monoclinic As2 F2 Ge1 O4 (space group C2/c, monoclinic) was studied in GGA-PBE, where its conventional cell volume equals 709.9 Å³ and its number of atoms in the cell equals 36.

Within HSE06+D3, cubic Ge1 O3 Sr1 (space group Pm-3m, cubic) is found to have a cell volume V (Z = 1) of 53.40 Å³ and a volume per atom of 10.68 Å³.